Calculated properties

crystal  symmetry  system  functional  remark  result
Y4NiRh  C2/c, #15  -  r2SCAN  -  magnetic moment per atom 0.00 μ_B/atom
LiEuGaF6  P-31c, #163  -  HSE06  -  theoretical VBM–CBM gap 2.60 eV
Ta2Rh9Cu  P4/mmm, #123  -  r2SCAN  -  width of the hyperbolic region 0.00 eV; average interband dielectric loss factor ε″ over the 800–2500 nm band 62
Sc5NiIr4  P4/mmm, #123  -  r2SCAN  -  Vzz at the Ni nucleus 0.41 ×10²¹ V/m²; (Vxx − Vyy)/Vzz at the Ni site 0.00; Ni NQCC (absolute value) 1.62 MHz; highest NQR transition frequency for Ni 0.811 MHz
tantalum diantimonide  C2/m, #12  conduction-band electrons  r²SCAN + spin-orbit coupling  The undoped crystal's own electrons and holes change the coefficient by 10 μV/K or more up to 10²⁰ per cm³ at 300 K, up to 10²⁰ at 600 K and up to 10²¹ at 900 K, and the second set's often at heavier doping and lower temperature too. Those values hang on the overlap, and on giving electrons and holes the same relaxation time. HSE06 gives these bands no gap  maximum power factor per unit relaxation time (PF/τ) at 300 K 5.4 ×10¹⁰ W/(m K² s); maximum power factor per unit relaxation time (PF/τ) at 600 K 14 ×10¹⁰ W/(m K² s); maximum power factor per unit relaxation time (PF/τ) at 900 K 19 ×10¹⁰ W/(m K² s)
PbBi2Te4/In2Se3-tet bilayer  -  -  HSE06 with r²SCAN's spin-orbit shift  -  theoretical Eg(In2Se3-tet) 1.50 eV
cubic monostrontium ruthenate  Pm-3m, #221  (210) slab, terminated by O (out of RuO2) over SrO and, on the other side, terminated by RuO (out of RuO2) over SrO  r2SCAN  -  average surface energy 1.26 J/m²; azimuthally averaged mean surface stress (tensile > 0) 0.3 N/m
hexagonal C(0001) on a trigonal Ge2Sb2Te5(0001) substrate  -  -  r²SCAN+rVV10  -  smallest cross-interface atomic separation 3.80 Å; interfacial dipole shift -0.336 eV
Ni3InC  R-3m  N substituting for C, 1 in 7  r2SCAN  -  mean density of states in a window of roughly ±0.4 eV centred on EF 0.472 states/eV per atom
Ba2CaAu3Bi4  P-4m2, #115  -  r²SCAN+rVV10  -  unscreened Drude ħω_p 3.52 eV; lowest unscreened intraband plasma energy over electric-field directions 1.26 eV; lowest-energy plasmon 10.82 eV; total solar absorptance of an opaque surface 52 %; daylight transmittance of a 10 nm film 29 %; width of the hyperbolic region 0.15 eV
CeRu2Al10  Cmcm, #63  -  r2SCAN  -  nearest-neighbour Ru–Al distance 2.57 Å; shortest Al–Al bond length 2.62 Å; nearest-neighbour Ce–Al distance 3.18 Å
Cd2Ge2AsP3  C2, #5  -  r2SCAN  -  average electron effective mass 0.09 m_0